compound	space group	functional	remark	result
rhombohedral CS7SiTl6	R3	r²SCAN+rVV10	-	cell volume (hexagonal axes, 45 atoms) 1209 Å³; volume per atom 26.87 Å³
rhombohedral AgAl6Ba2Cu	R-3m	PET-OMat-S (machine-learned potential)	-	unit cell volume (hexagonal axes) 716.1 Å³; number of formula units Z 3; volume per atom 23.87 Å³
PbCaHfZrO6	F-43m	GGA-PBEsol	-	unit-cell volume 553.1 Å³; number of formula units Z 4; volume per atom 13.83 Å³
tetragonal As3Ga4N	I-42m	SevenNet-0 (machine-learned potential)	-	cell volume 327.5 Å³; number of atoms in the cell 16
SrAu3Ge	P4/nmm	r²SCAN	-	unit-cell volume (10 atoms) 221.4 Å³
tetragonal Cr4GaIn	P4/nmm	r²SCAN	doubtful: the cells may be in different spin or electronic states, so their differences needn't come from the stated change	cell volume 169.6 Å³; number of atoms in the cell 12
tetragonal Al2STe	P4/mmm	r²SCAN	-	unit cell volume 85.81 Å³; number of atoms in the cell 4
monoclinic AsISe	P21/c	rev-vdW-DF2	-	volume of the unit cell (Z = 4) 349.7 Å³
monoclinic AlBN2	C2/m	rev-vdW-DF2	-	volume of the conventional unit cell (16 atoms) 174.3 Å³
monoclinic HfNb5	C2/m	GGA-PBEsol	-	volume of the unit cell 217.1 Å³; number of formula units Z 2; volume per atom 18.10 Å³
hexagonal GeLa2Pt3	P63/mmc	r²SCAN	-	unit-cell volume (Z = 2) 239.8 Å³
monoclinic Ag23Br8ClS8	Pm	r²SCANh	-	volume of the conventional unit cell 884.4 Å³; number of formula units Z 1
trigonal SSeSi	P3m1	optB86b-vdW	-	cell volume V 59.76 Å³; number of atoms in the cell 3; volume per atom 19.92 Å³
InAlB2P4	Pmm2	GGA-PBEsol	-	volume of the conventional unit cell 132.6 Å³; number of formula units Z 1
MgYCuAs2	P3m1	vdW-DF2	-	cell volume V (Z = 1) 111.9 Å³
tetragonal CaN4Si2Zn	I-4	MS1	-	unit cell volume (16 atoms) 182.2 Å³